{"compound": "Na2SiAs2", "space_group": "Ibam", "method": "GGA-PBE", "conventional cell volume (Z = 4) [Å³]": 492.8}